Simulation summary

| Compound | Symmetry | Method | Result |
|---|---|---|---|
| Cs2TiTe2Se | P-1 | r2SCAN+rVV10 | 5p orbital population per Cs atom (occupied states) 6.0; band center ε_5p − E_VBM of occupied Cs states -8.05 eV; 3d orbital population per Ti atom (occupied states) 2.7; band center ε_3d − E_VBM of occupied Ti states -1.67 eV; 5s orbital population per Te atom (occupied states) 1.8; band center ε_5s − E_VBM of occupied Te states -9.71 eV |
| Cd3BeSe4 | P-43m | r2SCAN+rVV10 | 4d orbital population per Cd atom (occupied states) 10; band center ε_4d − E_VBM of occupied Cd states -7.81 eV; 4p orbital population per Se atom (occupied states) 5.0; band center ε_4p − E_VBM of occupied Se states -2.09 eV |